First-principles data

Crystal  Space group  Theory  Remark  Total magnetic moment [μB per formula unit]
Pt2Co5Al7  P2/m  r2SCAN  another spin order may be lower  3.03